{"compound": "Zn2La", "space_group": "P63/mmc, no. 194", "method": "r2SCAN", "computed VBM–CBM gap [eV]": 0.00}
{"compound": "IrRuCa2O6", "space_group": "C2/m, no. 12", "method": "r2SCAN", "formation energy from the elements [eV atom⁻¹]": -1.98}
{"compound": "Cd5(BO3)3Cl", "space_group": "Cm", "method": "r2SCAN shifted to the HSE06 gap", "refractive index n for 589 nm light polarised at 13° to the c axis": 1.83, "refractive index along the b axis at 589 nm": 1.87, "index of refraction at 589 nm along a principal axis tilted 22° from a": 1.90}
{"compound": "SmPm2Li3S6", "space_group": "C2/m, no. 12", "method": "r2SCAN", "hole effective mass perpendicular to the ab plane [m0]": 0.45, "b-axis hole effective mass [m0]": 2.3, "hole mass along the a-axis [m0]": 2.3}
{"compound": "FeAsO4", "space_group": "P6422, no. 181", "method": "r2SCAN+U shifted to the HSE06 gap", "long-wavelength index of refraction": 1.66, "optical dielectric constant": 2.76, "RI at 589 nm": 1.70, "optical birefringence (λ → ∞)": 0.006, "birefringence value (Δn) at λ = 589 nm": 0.008, "constringence": 23}
{"compound": "Ni3Fe2", "space_group": "Fdd2, no. 43", "method": "r2SCAN", "average Fe Bader charge [e]": 0.41, "average Ni Bader charge [e]": -0.27}
{"compound": "CdS", "space_group": "R3m, no. 160", "method": "r2SCAN+rVV10 and r2SCAN", "remark": "signs depend on the cell's orientation", "e15 coefficient [C m⁻²]": -0.21, "e22 coefficient [C m⁻²]": -0.14, "e31 coefficient [C m⁻²]": -0.23, "e33 coefficient [C m⁻²]": 0.45}
{"compound": "Tl2I3O9", "space_group": "P-1, no. 2", "system": "substitutional F impurity at the O site, 2i site at (0.32, 0.84, 0.33), in equilibrium with the host's decomposition products", "method": "r2SCAN with HSE06 band edges", "ΔEf(q = +1) with the Fermi energy at the VBM [eV]": -0.76, "ΔEf(q = -1) with the Fermi energy at the VBM [eV]": 3.48}
{"compound": "Zn2CdSe3", "space_group": "Cc, no. 9", "system": "at T = 300 K", "method": "r2SCAN+rVV10", "3rd-order/2nd-order force ratio in percent for thermal displacements with classical statistics": 21, "percentage contribution of four-phonon processes to the scattering of heat-carrying phonons": 15, "tunnelling contribution as a percentage of thermal conductivity": 3}
{"compound": "magnesium germanide (111) (Fm-3m) covered by zinc germanium nitride (010) (Pna21)", "method": "r2SCAN+rVV10 with HSE06 band edges", "ΔEv (film relative to the substrate) [eV]": -2.12, "ΔEc (film relative to the substrate) [eV]": 0.72}
{"compound": "half-Heusler HfCoSb", "space_group": "F-43m", "method": "r2SCAN", "formation energy from the elements [eV atom⁻¹]": -0.69}
{"compound": "TaLaBa2O6", "space_group": "R-3, no. 148", "system": "uniaxial strain ε = +1.5% along [1-100]", "method": "BEEF-vdW", "remark": "doubtful", "effective mass of electrons [m0]": 0.87}
{"compound": "Y6C3Se2S", "space_group": "C2/m, no. 12", "system": "(001) in-plane biaxial strain of +1%", "method": "r2SCAN", "distance from Se to its farthest first-shell neighbor [Å]": 2.914, "εzz (z normal to the (001) plane) [%]": -0.539}
{"compound": "amorphous Zn65In35 oxide", "method": "r2SCAN+rVV10", "remark": "a learned potential made the glass", "average Z*(In) [e]": 3.19, "average Z*(O) [e]": -2.12, "average Z*(Zn) [e]": 2.11}
{"compound": "ZnSnCaSb2", "space_group": "Cmc21, no. 36", "method": "PET-MAD-S 1.6 (machine-learned potential)", "remark": "doubtful: it relaxed to a cell whose proportions differ from the given one's by over 8%", "lowest optical-branch frequency at the BZ center (negative for an imaginary mode) [1/cm]": 43.27}
{"compound": "R-3m Pt3Te4(0001) on P4/mmm BaNb7O9(001)", "method": "r2SCAN+rVV10", "work of separation per unit area [J/m^2]": 0.89, "shortest film–substrate distance [Å]": 3.37, "work function difference (film minus the substrate) [eV]": 3.60}
{"compound": "A-type Y2O3", "space_group": "P-3m1, no. 164", "system": "H interstitial", "method": "HSE06", "(+/-) thermodynamic transition level above the valence band edge [eV]": 3.47, "(+/-) thermodynamic transition level below the conduction band edge [eV]": 2.27}
{"compound": "PbLiSeI", "space_group": "R3m, no. 160", "method": "r2SCAN shifted to the HSE06 gap + SOC", "computed absorption onset relative to the band gap [eV]": 0.01, "direct absorption onset at α = 10 μm⁻¹ [eV]": 2.59, "coefficient of direct absorption for 589 nm light [per μm]": 3.0, "ideal solar cell efficiency for a 0.5 μm thick absorber with direct absorption only [%]": 26.2}
{"compound": "Mo2ZrSe8", "space_group": "P-3m1, no. 164", "method": "r2SCAN+D3(BJ)", "mass density [g/cc]": 4.845, "average nearest-neighbor distance ⟨dNN⟩ [Å]": 2.325, "lattice parameter a [Å]": 7.571, "average first-shell bond length around the Se site [Å]": 2.307}
{"compound": "I-42d CuGaSe2(110) on R-3c LaAlO3(11-20), fit 2", "method": "r2SCAN+rVV10 with HSE06 band edges", "ΔEv (film relative to the substrate) [eV]": 3.24, "ΔEc (film relative to the substrate) [eV]": -0.640}
{"compound": "tau-Ni21Hf2B6", "method": "r2SCAN", "formation energy from the elements [eV atom⁻¹]": -0.38}
{"compound": "SnMnTl2Te4", "space_group": "I-42m, no. 121", "system": "at T = 300 K", "method": "r2SCAN+rVV10", "median group velocity of heat-carrying phonons along the direction of highest thermal conductivity [km s⁻¹]": 0.95, "median phonon scattering time for heat-carrying modes in the direction of best heat conduction [ps]": 2.6}
{"compound": "TeSe2O6", "space_group": "P21/c, no. 14", "method": "r2SCAN", "hole effective mass at 18° from the normal to the bc plane [m0]": 0.36, "b-axis hole effective mass [m0]": 0.39, "mh* (18° from c) [m0]": 3.9}
{"compound": "half-Heusler TiCoSb", "space_group": "F-43m", "method": "r2SCAN + SOC", "remark": "The undoped crystal's own electrons and holes change the coefficient by 10 μV/K or more up to 10¹⁸ per cm³ at 900 K, and the second set's often at heavier doping and lower temperature too. Those values hang on the gap, and on giving electrons and holes the same relaxation time. HSE06 gives these bands a gap of 1.40 eV", "intrinsic Seebeck coefficient at 600 K with DOS scattering [uV/K]": -60, "intrinsic Seebeck coefficient at 900 K with DOS scattering [uV/K]": -177}
{"compound": "VGaF6", "space_group": "R-3, no. 148", "method": "r2SCAN+U", "convex hull distance ΔE_hull [meV per atom]": 0.0, "mass density [g/cc]": 4.05}
{"compound": "Re3As7", "space_group": "Im-3m, no. 229", "method": "r2SCAN", "zz component of the Re electric-field-gradient tensor in its principal axis system [×10²¹ V/m²]": -12.6, "ηQ(Re)": 0.00, "absolute value of the nuclear quadrupole coupling constant of rhenium [MHz]": 590, "highest nuclear quadrupole resonance frequency of rhenium [MHz]": 177}
{"compound": "L12 Ir3Nb", "system": "biaxially strained by +2.25% in the (001) plane, cell otherwise fixed", "method": "PBEsol", "lowest optical-branch frequency at the BZ center (negative for an imaginary mode) [1/cm]": 119.2}
{"compound": "Ga8Mo3", "space_group": "C2/m, no. 12", "method": "r2SCAN", "Mo 4d projected DOS at the Fermi level (states/eV per Mo atom)": 0.17, "Ga 4s projected DOS at the Fermi level (states/eV per Ga atom)": 0.001, "Ga 4p projected DOS at the Fermi level (states/eV per Ga atom)": 0.009}
{"compound": "TmTl2KF6", "space_group": "P21/c, no. 14", "method": "r2SCAN", "n-type DOS effective mass [m0]": 0.91, "effective density of states at the conduction band edge at 300 K [cm⁻³]": 2.2e+19, "energy of the next conduction band above the lowest one [eV]": 0.00}
{"compound": "C18H22CuN4O6", "space_group": "P-1, no. 2", "method": "HSE06", "maximum magnitude of the atomic-sphere moment μ(Cu) [Bohr magnetons]": 0.71}
{"compound": "Ba3Li4Sb4", "space_group": "Immm, no. 71", "method": "r2SCAN + SOC", "remark": "The undoped crystal's own electrons and holes change the coefficient by 10 μV/K or more up to 10²⁰ per cm³ at 300 K, up to 10²⁰ at 600 K and up to 10²⁰ at 900 K, and the second set's often at heavier doping and lower temperature too. Those values, of which some even have their sign reversed, hang on the overlap, and on giving electrons and holes the same relaxation time. r2SCAN can close a real gap. HSE06 gives these bands a gap of 0.02 eV", "relaxation-time-normalized electrical conductivity of the undoped crystal parallel to the a axis at 300 K [×10¹⁸ per Ω m s]": 9.1, "relaxation-time-normalized electrical conductivity of the undoped crystal parallel to the a axis at 600 K [×10¹⁸ per Ω m s]": 13, "relaxation-time-normalized electrical conductivity of the undoped crystal parallel to the a axis at 900 K [×10¹⁸ per Ω m s]": 17, "ratio of b-axis electrical conductivity to relaxation time at 300 K without doping [×10¹⁸ per Ω m s]": 21, "ratio of b-axis electrical conductivity to relaxation time at 600 K without doping [×10¹⁸ per Ω m s]": 29, "ratio of b-axis electrical conductivity to relaxation time at 900 K without doping [×10¹⁸ per Ω m s]": 37}
{"compound": "Zr2RuB6", "space_group": "Pbam", "method": "r2SCAN", "zz component of the Ru electric-field-gradient tensor in its principal axis system [×10²¹ V/m²]": -2.86, "ηQ(Ru)": 0.09, "absolute value of the nuclear quadrupole coupling constant of ruthenium [MHz]": 31.8, "highest nuclear quadrupole resonance frequency of ruthenium [MHz]": 9.53}